When TaWCr₂P₄ (Amm2) is calculated with DFT (PBEsol), the unit-cell volume (Z = 2) is 215.8 Å³.